r²SCAN+rVV10 gives K2CeI4Br2 in C2/m a cell volume V (18 atoms) of 722.9 Å³.
DFT (r2SCAN) predicts that Y5RhSn4 in Cmcm has a unit cell volume (40 atoms) of 1062 Å³.
SevenNet-0 (machine-learned potential) predicts that Ag2In2GeO6 in C2/m has a unit cell volume of 340.4 Å³ and a number of atoms in the cell of 22.
DFT (r2SCAN) predicts that Ca5Pt2In in I4/mcm has a cell volume (Z = 4) of 887.0 Å³.
PET-OMat-S (machine-learned potential) gives Fe6IrPtAl8 in I4/mmm a unit cell volume of 397.6 Å³ and a number of formula units Z of 2.
CHGNet 0.3.0 (machine-learned potential) gives Fe2Co3Pt3 in P-4m2 a volume of the unit cell (Z = 1) of 104.1 Å³.
DFT (PBEsol) predicts that L10 TaIr has a cell volume V (Z = 1) of 31.24 Å³.
optB86b-vdW predicts that Zr2InS4 in P2/m has a cell volume V of 174.8 Å³ and a number of atoms in the cell of 7.
rVV10 gives Mo3S2Te4 in P3m1 a cell volume of 212.6 Å³ and a number of atoms in the cell of 9.
PET-OMAD-S (machine-learned potential) gives Ba3B6Ge2O16 in P-1 a unit-cell volume (Z = 1) of 318.5 Å³.
DFT (r2SCAN) predicts that V2SiO4 in Pmma has a unit cell volume (Z = 8) of 566.2 Å³.
hybrid DFT (HSE06) predicts that Au2CdSnSe4 in I-42m has a volume of the conventional unit cell of 442.8 Å³ and a number of atoms in the cell of 16.
r²SCAN+SOC gives LaCu3 in R-3m a unit cell volume (hexagonal axes, Z = 3) of 223.4 Å³ and a volume per atom of 18.62 Å³.
PET-MAD-S 1.6 (machine-learned potential) gives ordered KTa0.5Nb0.5O3 in P4/mmm a cell volume (10 atoms) of 127.9 Å³.
r²SCAN+rVV10 predicts that WZn3As4 in P-43m has a unit-cell volume (8 atoms) of 184.1 Å³.
DFT (r2SCAN) predicts that W7Tc5Zn2Si22 in P4/mmm has a unit cell volume (36 atoms) of 475.9 Å³.